Task: estimate the HSE12s result for Sr2VO3 (P-3m1) (remark: not the ground state).
Answer: maximum site-projected spin moment 2.491 Bohr magnetons